| crystal | symmetry | functional | theoretical E_gap [eV] |
|---|---|---|---|
| trigonal Li2Zn3 | P-3m1 | DFT-PBEsol | 0.00 |
| tetragonal CdPt | P4/mmm | SCAN | 0.00 |